r2SCAN meta-GGA gives the yttrium scandium silver nitride Y2ScAgN [#123] a density of electronic states at ε_F of 0.46 per eV per atom.
r2SCAN meta-GGA predicts that intermetallic Ba2MgGa7 [#115] has a density of electronic states at ε_F of 0.27 per eV per atom.
r²SCAN+rVV10 predicts that the gold tin antimonide AuSn2Sb [#160] has a density of electronic states at ε_F of 0.48 per eV per atom.
r2SCAN meta-GGA gives intermetallic La3Zn3Ga2 [#63] a density of electronic states at ε_F of 0.60 per eV per atom.
r2SCAN meta-GGA predicts that the scandium gallium germanide Sc2GaGe [#38] has a density of electronic states at ε_F of 0.61 per eV per atom.
r2SCAN meta-GGA gives the chromium palladium arsenide CrPdAs [#189] a density of electronic states at ε_F of 0.13 per eV per atom.
r2SCAN meta-GGA gives intermetallic Nb12VSn3 [#47] a density of electronic states at ε_F of 0.98 per eV per atom.
r2SCAN meta-GGA gives intermetallic La12Al5Sn [#71] a density of electronic states at ε_F of 0.86 per eV per atom.
r2SCAN meta-GGA gives the molybdenum technetium selenide Mo2TcSe4 [#2] a density of electronic states at ε_F of 0.14 per eV per atom.
r²SCAN+rVV10 gives the scandium tin antimonide Sc6SnSb5 [#12] a density of electronic states at ε_F of 0.22 per eV per atom.
r2SCAN meta-GGA gives the nickel tin arsenide Ni4SnAs3 [#44] a density of electronic states at ε_F of 0.41 per eV per atom.
r2SCAN meta-GGA gives intermetallic TaNiIr [#194] a density of electronic states at ε_F of 0.21 per eV per atom.
r2SCAN meta-GGA gives Ba2Fe4CP3 [#38] a density of electronic states at ε_F of 0.33 per eV per atom.
r2SCAN meta-GGA gives La2Pd3P4 [P-4m2] a density of electronic states at ε_F of 0.34 per eV per atom.
r2SCAN meta-GGA gives Ca2Pt3Cu [P63/mmc] a density of electronic states at ε_F of 0.44 per eV per atom.
r2SCAN meta-GGA gives the calcium copper antimonide CaCu2Sb2 [#129] a density of electronic states at ε_F of 0.25 per eV per atom.
r2SCAN meta-GGA gives Ce4TiO4Se4 [#12] a density of electronic states at ε_F of 0.78 per eV per atom.
r2SCAN meta-GGA predicts that intermetallic Cu6Zn8Al [#148] has a density of electronic states at ε_F of 0.32 per eV per atom.
r2SCAN meta-GGA predicts that intermetallic La2Rh4Sn3 [#64] has a density of electronic states at ε_F of 0.56 per eV per atom.
r2SCAN meta-GGA gives Mn2Ru [P63/mmc] a density of electronic states at ε_F of 0.79 per eV per atom.
r2SCAN meta-GGA predicts that La2RhPd3Sn2 [P3m1] has a density of electronic states at ε_F of 0.62 per eV per atom.
r2SCAN meta-GGA gives intermetallic Pd2Pt2Sn [#12] a density of electronic states at ε_F of 0.54 per eV per atom.
r2SCAN meta-GGA gives the yttrium ruthenium gallium boride YRu2Ga2B [#123] a density of electronic states at ε_F of 0.28 per eV per atom.
r2SCAN meta-GGA gives intermetallic V2FePd5 [#55] a density of electronic states at ε_F of 0.64 per eV per atom.